DFT results

formula & symmetry & theory & remark & result \\
\hline
monoclinic NaLi$_{2}$Ni$_{2}$O$_{4}$ & C2/m, No. 12 & r2SCAN & the magnetic order is undecided & largest local moment 0.40 Bohr magnetons; magnetization 0.13 T; abs(P(E$_{F}$)) 100 %; energy advantage of parallel spin alignment over the best alternative arrangement 0.0 meV per magnetic atom \\
Co4Ni15Ge & P4/mmm & r2SCAN & the magnetic order is undecided & largest local moment 2.10 Bohr magnetons; magnetization 0.97 T; abs(P(E$_{F}$)) 70 %; energy advantage of parallel spin alignment over the best alternative arrangement 2 meV per magnetic atom \\
monoclinic YSnVS$_{5}$ & P2$_{1}$/m, No. 11 & r2SCAN+rVV10 & - & largest local moment 1.87 Bohr magnetons; magnetization 0.00 T; energy advantage of parallel spin alignment over the best alternative arrangement -6 meV per magnetic atom \\
monoclinic KCrSnS$_{4}$ & Pm, No. 6 & r2SCAN & - & largest local moment 2.78 Bohr magnetons; magnetization 0.00 T; energy advantage of parallel spin alignment over the best alternative arrangement -20 meV per magnetic atom \\
Hf₂NiSrO₆ & Pmma & r2SCAN+U & - & largest local moment 1.65 Bohr magnetons; magnetization 0.00 T; energy advantage of parallel spin alignment over the best alternative arrangement -99 meV per magnetic atom \\
monoclinic Sr$_{2}$NiUO$_{6}$ & P2$_{1}$/c, No. 14 & r2SCAN+U & the magnetic order is undecided & largest local moment 1.69 Bohr magnetons; magnetization 0.00 T; energy advantage of parallel spin alignment over the best alternative arrangement 0.0 meV per magnetic atom \\
cubic CuV$_{2}$Te$_{4}$ & Fd$\bar{3}$m, No. 227 & r2SCAN+rVV10 & - & largest local moment 1.96 Bohr magnetons; magnetization 0.24 T; abs(P(E$_{F}$)) 53 %; energy advantage of parallel spin alignment over the best alternative arrangement 29 meV per magnetic atom \\
orthorhombic CoFe$_{3}$In$_{3}$SnO$_{12}$ & Cmc2$_{1}$, No. 36 & r2SCAN+U & the magnetic order is undecided & largest local moment 3.82 Bohr magnetons; magnetization 0.10 T; energy advantage of parallel spin alignment over the best alternative arrangement -152 meV per magnetic atom \\
monoclinic Li$_{6}$Ir$_{2}$O$_{7}$ & C2/m, No. 12 & r2SCAN & - & largest local moment 1.08 Bohr magnetons; magnetization 0.00 T; energy advantage of parallel spin alignment over the best alternative arrangement -164.6 meV per magnetic atom \\
U2Pt2Sn & P42/mnm & r2SCAN & the magnetic order is undecided & largest local moment 2.17 Bohr magnetons; magnetization 0.01 T; abs(P(E$_{F}$)) 23 %; energy advantage of parallel spin alignment over the best alternative arrangement -7 meV per magnetic atom \\
monoclinic Cu$_{11}$Mn$_{13}$O$_{32}$ & C2/m, No. 12 & r2SCAN & - & largest local moment 3.32 Bohr magnetons; magnetization 0.78 T; energy advantage of parallel spin alignment over the best alternative arrangement -24 meV per magnetic atom \\
In2CrTe6 & P-1 & r2SCAN+rVV10 & - & largest local moment 3.20 Bohr magnetons; magnetization 0.00 T; energy advantage of parallel spin alignment over the best alternative arrangement -16 meV per magnetic atom \\